Compound  Symmetry  Case  Method  Computed minimum direct band gap [eV]  measured
YScAu2O6  No. 10  -  evGW0@r²SCAN  2.444  -
In6AlAs6Sb  No. 160  -  PBEsol0  0.624  -
C6H13ClN2  No. 36  external pressure of 2 GPa  rVV10  4.596  -
Pb2Hg2Zn3Te7  No. 160  constrained to the Cd2Hg2Zn3Te7 lattice  PBEsol  0.700  -
Ba2LaNbO6  I4/m  -1.6% uniaxial strain along [100]  r2SCAN  3.717  -
LaYO3  Pm-3m  -  RS-DDH  3.638  -
LiMgP  No. 186  -  DD-r²SCANH  3.308  -
Cs3Rb2CuSb2  No. 166  +1.5% shear deformation between [0001] and [11-20]  HSE06  1.884  -
Sb2S3 (diantimony trisulfide)  No. 14  -  HISS  2.608  Sb2S3 (Pnma): smallest direct gap 1.72 eV (single crystal, direct, optical absorption)
Mg3CdZn2Se6  No. 8  -  PBEsol  1.623  -
GaBr2I  C2/m  at 1 GPa  HSE06+D3  3.867  -
C6H6N2O2Te  No. 2  (001) plane strained biaxially by +2%  DD-r²SCANH  4.343  -